With r2SCAN meta-GGA, we obtain for HfTiN (Cmmm) an intermediate principal plasma energy normalized to the largest of 0.57, a fraction of incident solar radiation absorbed by a flat surface of 48 %, a luminous transmittance in daylight (10 nm film) of 28 %, a plasmonic quality factor −ε_1/ε_2 at 633 nm of 0.00, an optical reflectance for 633 nm light of 47 % and a polarization-dependent reflectance difference (633 nm) of 5 points.

Calculations on CaRhIn2 (Cmcm) with r2SCAN meta-GGA yield an intermediate principal plasma energy normalized to the largest of 0.95, a fraction of incident solar radiation absorbed by a flat surface of 39 %, a luminous transmittance in daylight (10 nm film) of 36 %, a plasmonic quality factor −ε_1/ε_2 at 633 nm of 0.36, an optical reflectance for 633 nm light of 56 % and a polarization-dependent reflectance difference (633 nm) of 20 points.